DFT results

| Compound | Symmetry | Theory | Calculated Eg [eV] |
|---|---|---|---|
| RhMgAgF₆ | P3̄1c | HSE06 | 3.94 |